DFT results

cubic Cu3N
functional: r²SCAN+D3
unit cell volume: 53.48 Å³
number of formula units Z: 1
volume per atom: 13.37 Å³

PbSbO3 in Pm-3m, cubic
functional: SevenNet-l3i5 (machine-learned potential)
unit cell volume: 74.67 Å³
number of atoms in the cell: 5

sodium tantalum nitride (NaTa3N5) in Cmcm, orthorhombic
functional: r2SCAN
unit cell volume: 423.4 Å³
number of atoms in the cell: 36

AlCu in Pm-3m
functional: PBE
unit cell volume: 26.95 Å³
number of atoms in the cell: 2

niobium phosphide (NbP) in I41md, tetragonal
functional: r2SCAN
unit cell volume (Z = 4): 127.4 Å³

scandium zirconium nitride (Sc2ZrN2) in R-3m, rhombohedral
functional: r2SCAN
unit cell volume (hexagonal axes, 15 atoms): 217.0 Å³
volume per atom: 14.46 Å³

Ga6AsBi5 in C222, orthorhombic
functional: PBEsol
unit cell volume (24 atoms): 720.2 Å³
volume per atom: 30.01 Å³

Ge2TiCl7F in Cm
functional: r²SCAN+rVV10
unit cell volume (Z = 2): 533.2 Å³
volume per atom: 24.23 Å³

hafnium nickel arsenide (HfNi7As2) in I4/mmm, tetragonal
functional: PBEsol
unit cell volume: 256.9 Å³
number of atoms in the cell: 20

Sn3GeO8 in P-4m2, tetragonal
functional: r2SCAN
unit cell volume: 153.8 Å³
number of formula units Z: 1

CuHg2AlSe2S2 in Fmm2, orthorhombic
functional: PET-OMAD-S (machine-learned potential)
unit cell volume: 736.5 Å³
number of atoms in the cell: 32

barium selenide (BaSe3) in P-421m, tetragonal
functional: r²SCAN+rVV10
unit cell volume: 225.4 Å³
number of atoms in the cell: 8

PtAl2V2Te7 in P3m1
functional: r²SCAN+D4
unit cell volume: 336.1 Å³
number of atoms in the cell: 12
volume per atom: 28.01 Å³

SrNiS3 in P63/mmc
functional: PET-MAD-S 1.6 (machine-learned potential)
unit cell volume (Z = 2): 198.8 Å³

CrB-type NiB
functional: r2SCAN
unit cell volume (Z = 4): 63.19 Å³

intermetallic NiPt in R-3m, rhombohedral
functional: r2SCAN
unit cell volume (hexagonal axes): 80.26 Å³
number of formula units Z: 3

lithium tin nitride (Li2SnN2) in P-3m1, trigonal
functional: r²SCAN+rVV10
unit cell volume: 49.55 Å³
number of atoms in the cell: 5

BeGeN2 in Pna21
functional: HSE06
unit cell volume: 145.9 Å³
number of formula units Z: 4

yttrium manganese gallium germanide (YMn4Ga2Ge2) in I4/mmm, tetragonal
functional: r²SCAN+rVV10
unit cell volume (Z = 2): 287.8 Å³

In4Al3Sb2As5 in R3m, rhombohedral
functional: PBEsol
unit cell volume (hexagonal axes, 42 atoms): 1162 Å³

Ca2LaZn2Ga2 in R-3m
functional: r2SCAN
unit cell volume (hexagonal axes): 547.3 Å³
number of formula units Z: 3

aluminum titanium selenide (AlTiSe3) in Cmc21, orthorhombic
functional: r²SCAN+rVV10
unit cell volume (Z = 4): 466.8 Å³

strontium zirconium tin oxide (Sr2ZrSnO6) in I4/m, tetragonal
functional: MACE-MPA-0 (machine-learned potential)
unit cell volume: 280.7 Å³
number of formula units Z: 2
volume per atom: 14.04 Å³

bismuth platinum oxide (BiPtO4) in C2/c, monoclinic
functional: r²SCAN+rVV10
unit cell volume: 290.4 Å³
number of formula units Z: 4

TlSi3P2 in C2/m, monoclinic
functional: r²SCAN+rVV10
unit cell volume (Z = 4): 522.0 Å³

intermetallic Sc4Pd2NiZn in R-3m, rhombohedral
functional: r2SCAN
unit cell volume (hexagonal axes): 419.9 Å³
number of formula units Z: 3

YCuSnS3 in P21/m
functional: PET-OMAD-S (machine-learned potential)
unit cell volume: 247.9 Å³
number of atoms in the cell: 12
volume per atom: 20.66 Å³

zirconium oxide (ZrO2) in Pbca, orthorhombic
functional: r2SCAN
unit cell volume (Z = 8): 320.4 Å³
volume per atom: 13.35 Å³

ordered YSc0.5In0.5N2 in R3m, rhombohedral
functional: PBEsol
unit cell volume (hexagonal axes): 313.6 Å³
number of atoms in the cell: 24
volume per atom: 13.07 Å³

Pt2ZrAl in P63/mmc
functional: r2SCAN
unit cell volume: 137.3 Å³
number of atoms in the cell: 8

calcium palladium aluminum silicide (CaPdAlSi2) in I-4m2, tetragonal
functional: SevenNet-0 (machine-learned potential)
unit cell volume (Z = 2): 181.0 Å³

intermetallic Sc2Y in I4/mmm, tetragonal
functional: r2SCAN
unit cell volume (Z = 2): 165.9 Å³